Calculated properties

1. sulvanite-type Cu3NbS4 (P-43m), temperature: 300, bands: hse06, carriers: electrons, doping: 19: AMSET (r2SCAN's bands fitted to HSE06's, with spin-orbit coupling) electron POP scattering rate at 300 K (undoped crystal) 5.9 per ps